Computed values

RhTa (P4/mmm), on the lattice of TaPt by BEEF-vdW -> minimum optical phonon frequency ω_min at the Γ point (imaginary modes negative) 117.9 cm-1
Ga2Y4O9 (P2_1/c), Si_{Ga}, site 4e at 0.45 0.17 0.12 by r2SCAN with HSE06 band edges -> unpaired-electron count n_unp at a net charge of +1 0.00, unpaired-electron count n_unp at a net charge of 0 1